## EuAu2Al2 (space group P4/nmm)
r2SCAN results
density of states at the Fermi level with spin-orbit coupling: 0.86 per eV per atom

## TaNiIrGa (space group I-4m2)
r2SCAN results
density of states at the Fermi level with spin-orbit coupling: 0.11 per eV per atom

## Na2UZr2Se6 (space group C2/m)
r2SCAN+rVV10 results
density of states at the Fermi level with spin-orbit coupling: 0.34 per eV per atom

## Sc4SbSe2 (space group Cmcm)
r2SCAN results
density of states at the Fermi level with spin-orbit coupling: 0.61 per eV per atom

## Ti2IrZn (space group Cmcm)
r2SCAN results
density of states at the Fermi level with spin-orbit coupling: 0.83 per eV per atom
cohesive energy including spin-orbit coupling: 4.88 eV per atom

## NbW2MoB4 (space group Amm2)
r2SCAN results
density of states at the Fermi level with spin-orbit coupling: 0.34 per eV per atom

## NiPt2Cu2 (space group C2/m)
r2SCAN results
density of states at the Fermi level with spin-orbit coupling: 0.62 per eV per atom
cohesive energy including spin-orbit coupling: 4.63 eV per atom

## RaAgAmTe3 (space group Cmcm)
r2SCAN+rVV10 results
density of states at the Fermi level with spin-orbit coupling: 0.65 per eV per atom